Simulation summary

r2SCAN+SOC gives Ti$_2$NbCu (Fm$\bar{3}$m) a volume per atom of 15.5 Å^3/atom.
r2SCAN gives the (10$\bar{1}$0) facet of Ba$_5$Ta$_4$O$_{15}$ (P$\bar{3}$m1) (top layer a half-occupied layer of O, then Ba$_2$TaO$_2$) a perpendicular relaxation of the outermost oxygen atoms away from the slab's central plane of 0.36 angstrom.
r2SCAN predicts that CuAuSi (Fmmm) has a N(E$_F$) with SOC of 0.15 per eV per atom.
r2SCAN predicts that Ti$_3$TaMn$_2$ (P4/mmm) has a heat of formation of -0.04 eV/atom.
PBEsol predicts that TiNbRu2 (Fm-3m) has an Allen–Dynes logarithmic average frequency of 15.8 meV, a London penetration depth λ$_L$ in the clean limit of 64 nm, a coherence length ξ of the defect-free superconductor of 9 nm, a spread of SC gap Δ(k) over the FS of 27 % and a λ⟨ω²⟩ of 428 meV².
PBE0@PBE gives AlB5N6 (P3m1) a computed band gap of 5.50 eV.
r2SCAN+rVV10 gives Ca$_5$Cd$_3$Br$_{16}$ (Cm) a convex hull distance ΔE$_{hull}$ of 17 meV per atom, a crystal binding energy relative to isolated atoms of 3.43 eV/atom and a theoretical density of 4.00 g/cm^3.
r2SCAN predicts that Zr$_2$TiN$_3$ (Immm) (remark: metallic, and in good metals electrons carry most of the heat) has an electronic contribution to the thermal conductivity (WF law, PBEsol, 300 K) of 41 W/mK, a bulk/shear modulus ratio of 1.64, a longitudinal speed of sound of 8.47 km s⁻¹, a transverse wave speed c$_T$ of 4.91 km s⁻¹, a mean sound velocity v$_m$ of 5.45 km s⁻¹, a Debye temp. of 723 K and an amorphous limit of the lattice thermal conductivity of 2.0 W/mK.
dielectric-dependent PBE0 predicts that a Ge channel with an Y$_{0.6}$Ga$_{0.4}$O$_{1.5}$ dielectric (remark: a learned potential made the glass; this method failed its lab check) has a computed E$_g$ of the dielectric of 5.482 eV.
r2SCAN+rVV10 gives C$_{14}$H$_{18}$O$_4$ (P2$_1$) a splitting of the top two valence bands of 0.00 eV.
r2SCAN+U gives the (1 0 0) facet of Ba$_2$CoSi$_2$O$_7$ (P$\bar{4}$2$_1$m) (top layer O, then Ba) an E$_{CBM}$ − E$_{SS}$ (lowest unoccupied surface state) of 0.98 eV and an isotropic part of the surface stress tensor (positive for tension) of 0.8 N/m.
r2SCAN gives SrAu$_2$Zn$_6$ (P4/mmm) a computed band gap including spin-orbit coupling of 0.00 eV.
PBEsol predicts that TaOsRh$_2$ (C2/m) has a DOS near E$_F$ (about ±0.4 eV) of 0.683 states/eV per atom.
r2SCAN gives SrPtGe (P$\bar{6}$m2) a 5d orbital population per Pt atom (occupied states) of 9.2, a normalized first moment of the occupied Pt 5d projected density of states about E$_F$ of -3.32 eV, a 4s orbital population per Ge atom (occupied states) of 1.6, a normalized first moment of the occupied Ge 4s projected density of states about E$_F$ of -8.67 eV, a 4p orbital population per Ge atom (occupied states) of 3.3 and a normalized first moment of the occupied Ge 4p projected density of states about E$_F$ of -2.75 eV.
r2SCAN predicts that La$_5$Si$_3$ (I4/mcm) has a heat of formation of -0.64 eV/atom.
HSE12s gives BaZnCdGa$_2$ (Imm2) a volume per atom of 24.2 Å^3/atom.
HSE06 predicts that the (11$\bar{2}$0) facet of Ti$_4$NiGaN$_2$ (P$\bar{6}$m2) (4.4 Å film) has a work function φ of 3.46 eV.
r2SCAN predicts that MoMn4Zn (F-43m) has a bare Drude plasma energy of 2.63 eV, a lowest plasmon frequency of 16.53 eV, a −ε′/ε″ (633 nm) of 0.05, a solar absorptance of an opaque sample of 36 %, a fraction of daylight transmitted by a 10-nm-thick film of 13 % and an average interband ε₂ between 800 and 2500 nm of 53.
MACE-MPA-0 (machine-learned potential) predicts that MgCdS2 (P-4m2) has an incompressibility of 53 GPa.
r2SCAN gives Mn2Hg5 (P4/mbm) a N(E$_F$) with SOC of 0.35 per eV per atom.
r2SCAN gives BaYAuS$_3$ (Cmcm) an incompressibility of 55 GPa.
PBEsol gives ilmenite-type LiTaO3 (R-3) a lowest zone-centre optic mode frequency (negative when imaginary) of 116.0 cm⁻¹.
r2SCAN predicts that CuInSn (F$\bar{4}$3m) has a second-order elastic constant C$_{11}$ of 112 GPa, a second-order elastic constant C$_{12}$ of 52.7 GPa and a second-order elastic constant C$_{44}$ of 25.3 GPa.
r2SCAN predicts that the (1 0 1) facet of LaYMn$_4$Ge$_4$ (P4/mmm) (top layer 2 Ge, then 2 Mn) has an isotropic part of the surface stress tensor (positive for tension) of 0.8 N/m.